Computed values

Calculations on LaAgPb (space group P6_3mc, no. 186) with r2SCAN + SOC (remark: The undoped crystal's own electrons and holes change the coefficient by 10 μV/K or more up to 10²⁰ per cm³ at 300 K, up to 10²⁰ at 600 K and up to 10²⁰ at 900 K, and the second set's often at heavier doping and lower temperature too. Those values, of which some even have their sign reversed, hang on the overlap, and on giving electrons and holes the same relaxation time. r2SCAN can close a real gap) yield a relaxation-time-normalized electrical conductivity of the undoped crystal at room temperature of 18 ×10¹⁸ per Ω m s, a relaxation-time-normalized electrical conductivity of the undoped crystal at 600 K of 19 ×10¹⁸ per Ω m s and a relaxation-time-normalized electrical conductivity of the undoped crystal at 900 K of 22 ×10¹⁸ per Ω m s.
Calculations on HfMnSb2 (space group P-3m1) with r2SCAN yield a nearest-neighbour bond length d(Mn–Sb) of 2.81 angstrom and a nearest-neighbour bond length d(Hf–Sb) of 2.91 angstrom.
Calculations on NdNiIn4 (space group Cmcm) with r2SCAN yield a nickel electric field gradient (Vzz) of -1.37 ×10²¹ V/m², a ηQ(Ni) of 0.47, a modulus of the nickel nuclear quadrupole coupling e²Qq/h of 5.38 MHz and a maximum nickel nuclear quadrupole resonance (NQR) frequency of 2.79 MHz.
Calculations on BiRhS2 (space group P3m1, no. 156) with r2SCAN+rVV10 yield a real dielectric function ε1(633 nm) of 2.6 and an imaginary part of the dielectric function at 633 nm of 16.
With PET-MAD-S 1.6 (machine-learned potential), we obtain for Hf2ZrVN4 (space group P-6m2) an elastic constant C44 of 148.0 GPa, a Voigt-Reuss-Hill Poisson ratio ν_VRH of 0.221, a speed of sound (longitudinal, polycrystalline) of 6.788 km/s, a vt (polycrystal) of 4.062 km/s and an elastic-constant Debye temperature TD of 604.0 K.
With r2SCAN+rVV10, we obtain for C26H22Bi2Br6S4 (space group P-1) a mdh* of 9.2 m_0, a NV (300 K) of 7e+20 per cm³ and an energy separation between the two highest valence bands of 0.35 eV.
With r2SCAN+rVV10, we obtain for a rhombohedral Ca2Pt3O8(0001)/trigonal MgCl2(0001) junction a work of separation of 0.288 J/m², a shortest nearest-neighbour distance across the interface of 3.15 angstrom and an interface dipole Δ of -0.0791 eV.
With r2SCAN, we obtain for Zr2FePdBi2 (space group I-42d, no. 122) (at 300 K) a frequency ω at which the normalized cumulative κL reaches 50% of 47 cm⁻¹ and a frequency ω at which the normalized cumulative κL reaches 90% of 99 cm⁻¹.
Calculations on Sr3FeCu2O6 (space group C2/m) (on the lattice of Ca3FeCu2O6) with HSE06 yield a largest single-site spin moment (m_max) of 2.687 μ_B.
Calculations on Se vacancy in Sr4SeS3 (space group C2/m) with r2SCAN+rVV10 with HSE06 band edges (remark: further charges may be stable) yield a free-to-bound emission linewidth at room temperature (electron capture in charge state +2) of 0.39 eV.
Calculations on hole-type charge carriers in spinel zinc gallium oxide (space group Fd-3m, no. 227) with HSE06 + SOC yield a Seebeck coefficient α for a doping density of 1e+18/cm³ at 600 K of 851 μV K⁻¹, a Seebeck coefficient α for a doping density of 1e+19/cm³ at 600 K of 653 μV K⁻¹, a Seebeck coefficient α for a doping density of 1e+20/cm³ at 600 K of 455 μV K⁻¹ and a Seebeck coefficient α for a doping density of 1e+21/cm³ at 600 K of 257 μV K⁻¹.
With PBEsol, we obtain for MnFeB8 (space group P2/m) a speed of sound (longitudinal, polycrystalline) of 11.33 km/s, a vt (polycrystal) of 7.030 km/s and an elastic-constant Debye temperature TD of 1202 K.
Calculations on LiTiIrSn (space group F-43m, no. 216) with mBEEF yield a theoretical lowest direct bandgap of 1.689 eV.
Calculations on SmMoO4Br (space group P-1, no. 2) with HSE06 (remark: 4f levels left out) yield a theoretical smallest direct gap of 3.25 eV.
Calculations on Ag2SiS3 (space group Cmc2_1, no. 36) with r2SCAN yield a volume of 21.3 A^3/atom.
Calculations on Cd5SSeTe3 (space group Cm) with vdW-DF-cx yield a volume of 30.9 A^3/atom.